First-principles data

| Crystal | Space group | Case | Theory | Remark | Result |
|---|---|---|---|---|---|
| Al2O3 | R-3c | Sc migration by the vacancy mechanism, corundum, on Al's site, paired with a vacancy of Al, charge -3 | DFT (r2SCAN) | - | E_mig for 3D diffusion 2.52 eV; highest transition state energy for dopant hopping 2.33 eV |
| B1 N1 | #216 | Agᵢ migration, zinc-blende, singly positive | DFT (r2SCAN) | - | E_mig for 3D diffusion 1.63 eV |
| As1 Ga1 | - | Znᵢ migration, zinc-blende, doubly positive | RPA+ on r2SCAN's orbitals | - | barrier to long-range migration in 3D 0.48 eV |
| Si | - | Inᵢ migration, diamond-cubic, singly positive | CCSD(T) embedded in RPA+ | - | barrier to long-range migration in 3D 1.24 eV |
| O2 Sn1 | - | Hᵢ migration, rutile, singly positive | hybrid DFT (HSE06) | this method missed its lab check | energy barrier to migration along [0 0 1] 0.79 eV |
| Ge1 O2 | #152 | Brᵢ migration, α-quartz, singly negative | DFT (r2SCAN) | - | migration energy (Em) parallel to [0 0 1] 0.21 eV; 3D migration energy Em (upper bound) 0.75 eV |
| In2 O3 | - | Feᵢ migration, bixbyite, doubly positive, unpaired electrons: 4 | DFT (r2SCAN) | this method missed its lab check | barrier to long-range migration in 3D 0.70 eV |
| F3 Y1 | #62 | Pdᵢ migration, orthorhombic, doubly positive, unpaired electrons: 2 | hybrid DFT (HSE06) | If the spin changes on the way, to 0 unpaired electrons, the barrier in HSE06 could be as low as 1.63 eV | migration energy (Em) parallel to [0 1 0] 1.75 eV |
| Ga1 N1 | #186 | Sbᵢ migration, wurtzite, triply positive | hybrid DFT (HSE06) | In r2SCAN another form that isn't compact lies up to 0.1 eV below the one that the barrier counts from | migration energy for two-dimensional diffusion in the (0 0 1) plane 1.72 eV |
| SiGe | - | Br migration by the interstitial mechanism, ordered zinc-blende, charge +1 | RPA+ on HSE06's orbitals | At the highest saddle the closed shell isn't the lowest electronic state; not checked against measurements | barrier to long-range migration in 3D 1.88 eV |
| GaSb | - | P migration by the interstitial mechanism, zinc-blende, charge -1 | DFT (r2SCAN) | The final single points moved r2SCAN's barrier by +0.25 eV, so it depends on the k-points, or on which electronic state a run finds | barrier to long-range migration in 3D 0.79 eV |
| Cu2MgO3 | Pmmn | Mg migration by the vacancy mechanism, charge: 2, path: the easiest | r2SCAN on a learned potential's paths | - | migration energy 1.40 eV |
| Hf1 O2 | - | Feᵢ migration, monoclinic, triply positive, unpaired electrons: 3 | RPA+ on r2SCAN's orbitals | If the spin changes on the way, to 5 unpaired electrons, the barrier in r2SCAN could be as low as 3.09 eV; If the spin changes on the way, to 5 unpaired electrons, the barrier in HSE06 could be as low as 2.86 eV; this method missed its lab check | barrier to long-range migration in 3D 3.43 eV |
| ZnS | - | Cr migration by the interstitial mechanism, zinc-blende, charge +1, unpaired electrons: 5 | DFT (r2SCAN) | this method missed its lab check | barrier to long-range migration in 3D 0.54 eV |
| ordered In₀.₅Ga₀.₅As | #115 | Brᵢ migration, ordered zinc-blende, singly positive | DFT (r2SCAN) | - | migration energy for two-dimensional diffusion in the (0 0 1) plane 1.22 eV; 3D migration energy Em (upper bound) 1.33 eV |
| Bi2 O6 Sr1 | #162 | Oᵢ migration, path: the easiest | HSE06 on a learned potential's paths | - | migration energy 1.84 eV |